Q: What does HSE06, as a correction to r2SCAN+rVV10 give for an Y₂Sc₂O₄(OH)₂Se(010) slab in Cmmm, No. 65 (remark: the crystal distorts in a learned potential)?
A: The HSE06 E_vac − E_VBM at the most stable surface is 3.28 eV and the surface electron affinity χ calculated with HSE06 is 0.78 eV.